We ran DFT-r2SCAN on CaIr2O6 in P-31m, No. 162 and found that its cell volume (9 atoms) is 115.8 Å³.
We ran PET-OMat-S (machine-learned potential) on Cd2ZnS3 in Imm2, No. 44 and found that its volume of the conventional unit cell (12 atoms) is 288.1 Å³.
We ran DFT-PBEsol on Sc6Ru5Ag in Immm, No. 71 and found that its volume of the conventional unit cell is 392.0 Å³ and its number of formula units Z is 2.
We ran DFT-PBEsol on MgGaScO4 in Imma and found that its unit cell volume is 313.0 Å³ and its number of formula units Z is 4.
We ran DFT-PBEsol on gold (Au) in Fm-3m, No. 225 and found that its unit cell volume (4 atoms) is 67.78 Å³.
When Hf3P2 in Pnma, No. 62 is calculated with DFT-r2SCAN, the cell volume V (20 atoms) is 358.0 Å³ and the volume per atom is 17.90 Å³.
We ran DFT-PBE on Bi3AlO6 in R3, No. 146 and found that its cell volume (hexagonal axes, Z = 3) is 438.8 Å³.
We ran DFT-PBEsol on CsHoZnTe3 in Cmcm, No. 63 and found that its cell volume V (24 atoms) is 833.8 Å³.